When Sr3In2O6 (I4/mmm) is calculated with r2SCAN meta-GGA, the energy separation between the two highest valence bands is 0.05 eV. We ran r2SCAN+rVV10 on C₁₂H₁₂BrNO₅ (P2₁) and found that its energy separation between the two highest valence bands is 0.00 eV. When AuLaS₃Sr (P2₁/m) is calculated with r2SCAN+rVV10, the energy separation between the two highest valence bands is 0.66 eV. When F₆HfHg₃Te₂ (P3̄m1) is calculated with r2SCAN+rVV10, the energy separation between the two highest valence bands is 0.00 eV. We ran r2SCAN+rVV10 on Na3La2NdTe6 (C2/m) and found that its energy separation between the two highest valence bands is 0.00 eV. When O₆SbSr₂Y (Fm3̄m) is calculated with r2SCAN meta-GGA, the energy separation between the two highest valence bands is 0.00 eV. When ZnSeO₄ (zinc selenate) (Cmcm) is calculated with r2SCAN meta-GGA, the energy separation between the two highest valence bands is 0.00 eV. We ran r2SCAN meta-GGA on LiPr2(CN2)2F3 (C2/c) and found that its energy separation between the two highest valence bands is 0.00 eV.